compound & space group & theory & result \\
\hline
CaNp4O12 & #12 & r2SCAN meta-GGA & volume 16.3 Å³/atom \\
ordered ZnSe0.2S0.8 & #119 & r2SCAN meta-GGA & electron Frohlich coupling 0.501; electron polaron binding 20 meV; electron polaron mass 0.20 m_e; hole Frohlich coupling 0.998; hole polaron binding 40 meV; hole polaron mass 0.76 m_e \\
Rb2KNaO2 & #72 & r2SCAN meta-GGA & mean electron effective mass 0.38 m_e \\
MnAl2 & P4/mmm & r2SCAN meta-GGA & nearest neighbours (Mn–Al) 2.53 Å \\